Computed values

r2SCAN predicts that orthorhombic Sr$_{4}$N$_{2}$F$_{5}$ (space group Immm, No. 71) (remark: metallic, and in good metals electrons carry most of the heat) has a B/G ratio of 2.09, a longitudinal elastic wave velocity (v$_{l}$) of 5.01 km s⁻¹, a speed of sound (transverse waves) of 2.71 km s⁻¹, a mean sound speed of 3.02 km s⁻¹, a Debye temperature θ$_{D}$ of 348 K and an amorphous limit of the lattice thermal conductivity of 0.87 W m⁻¹ K⁻¹.

r2SCAN predicts that Cu4 La1 Sc1 (space group P6/mmm, #191) (remark: metallic, and in good metals electrons carry most of the heat) has a B/G ratio of 3.97, a longitudinal elastic wave velocity (v$_{l}$) of 4.13 km s⁻¹, a speed of sound (transverse waves) of 1.79 km s⁻¹, a mean sound speed of 2.02 km s⁻¹, a Debye temperature θ$_{D}$ of 230 K and an amorphous limit of the lattice thermal conductivity of 0.62 W m⁻¹ K⁻¹.